DFT results

r2SCAN+D4 run on As2Se3 (R-3m) finished: cell volume V (hexagonal axes, Z = 3) = 348.2 Å³
LDA run on tetradymite-type Bi2Te2Se (R-3m) finished: volume of the conventional unit cell (hexagonal axes) = 464.2 Å³, number of formula units Z = 3
GGA-PBEsol run on HfMgAs2 (C2/m, #12) finished: unit-cell volume = 160.5 Å³, number of formula units Z = 2
GGA-PBEsol run on Sn4Si7C (Pm) finished: cell volume V (12 atoms) = 265.0 Å³
r²SCAN run on brannerite-type ZnV2O6 (C2/m) finished: volume of the conventional unit cell (18 atoms) = 200.3 Å³
MACE-MPA-0 (machine-learned potential) run on CoCuP4 (P-1) finished: unit-cell volume = 86.99 Å³, number of formula units Z = 1
GGA-PBE run on strontianite (strontium carbonate) finished: conventional cell volume = 268.8 Å³, number of atoms in the cell = 20
rSCAN run on Al2Ru (I4/mmm, #139) finished: cell volume V = 82.15 Å³, number of formula units Z = 2
BEEF-vdW run on AlZrHf (P63/mmc, #194) finished: unit cell volume = 121.8 Å³, number of formula units Z = 2
r2SCAN+U run on YCoB2O6 (Pbcn) finished: conventional cell volume (40 atoms) = 360.8 Å³, volume per atom = 9.020 Å³
MACE-MPA-0 (machine-learned potential) run on Ga3InP3Sb (P1, #1) finished: conventional cell volume (8 atoms) = 194.6 Å³
Stillinger-Weber (force field) run on Cd2STe (R3m) finished: unit cell volume (hexagonal axes) = 349.6 Å³, number of formula units Z = 3
r²SCAN run on PbSeS (P2/m) finished: unit cell volume = 179.4 Å³, number of formula units Z = 2
r2SCAN+rVV10 run on CuNaTe (P63/mmc, #194) finished: unit-cell volume (Z = 2) = 139.6 Å³
r²SCAN run on Ir7Rh (Fm-3m) finished: cell volume V = 452.4 Å³, number of atoms in the cell = 32, volume per atom = 14.14 Å³
HSE run on Sn2Pb3S3Se2 (R3m, #160) finished: unit cell volume (hexagonal axes) = 805.0 Å³, number of formula units Z = 3
GGA-PBEsol run on PdCa2Se (R-3m, #166) finished: conventional cell volume (hexagonal axes, Z = 3) = 298.3 Å³
r2SCAN+D3 run on InGdBa2Se5 (Cmc21, #36) finished: unit-cell volume (Z = 4) = 1077 Å³
r2SCAN+rVV10 run on germanium monotelluride (I4/m, #87) finished: cell volume = 548.4 Å³, number of atoms in the cell = 16
GGA-PBEsol run on W2VN3 (P-6m2, #187) finished: conventional cell volume (6 atoms) = 57.39 Å³
r2SCAN+rVV10 run on rhombohedral germanium monoselenide (R3m, #160) finished: volume of the conventional unit cell (hexagonal axes) = 137.6 Å³, number of atoms in the cell = 6
r²SCAN run on MnFe4N5 (I-4) finished: unit cell volume = 217.4 Å³, number of formula units Z = 2
GGA-PBEsol run on RbLiO (Pnma) finished: volume of the unit cell = 199.6 Å³, number of formula units Z = 4
GFN1-xTB (tight binding) run on Ag4ICl3 (Pm-3m, #221) finished: unit-cell volume = 189.7 Å³, number of formula units Z = 1